Calculated properties

compound & symmetry & case & method & result \\
\hline
Ni2RhSn & C2/m & - & r²SCAN & density of states at the Fermi level 0.75 per eV per atom \\
AlTiMg2 & P4/mmm, tetragonal & - & MACE-MPA-0 (machine-learned potential) & compression modulus 65 GPa \\
IrCo3 & Imm2 & +1.6% biaxial strain in the (001) plane, other dimensions held & r²SCAN & N(E) within ~0.2 eV of EF 0.869 states/eV per atom; mean carrier speed at the Fermi energy 3.262 10⁵ m/s; spin polarization near the Fermi level -41.62 %; maximum spin magnetic moment on a single atom 1.911 Bohr magnetons \\
In2SbP & I-42d & - & r2SCAN + SOC & spin-orbit split-off energy 0.42 eV; magnitude of the valence-band spin splitting 1 meV; VB spin-splitting coefficient α 0.14 eV Å; CB spin splitting 0.00 meV \\
Cd2SeTe & P-4m2, tetragonal & -0.75% [001] uniaxial strain & PBEsol & atomic volume 31.2 Å3/atom \\
LaBrClI & P-1, triclinic & - & PBEsol & cell length a 7.579 Å; unit cell dimension b 8.070 Å; unit cell dimension c 8.956 Å; theoretical density 5.141 g/cm³; mean distance to the closest neighbouring atom 3.032 Å \\
wurtzite mercury sulfide & - & - & Stillinger-Weber (force field) & Hill-averaged shear modulus GH 24.23 GPa; E_VRH 65.04 GPa; c11 102.8 GPa; c12 54.03 GPa; c13 49.03 GPa; c33 107.8 GPa \\
Pt6ZnGa & Cmmm & - & LDA & ΔEf -0.29 eV/atom \\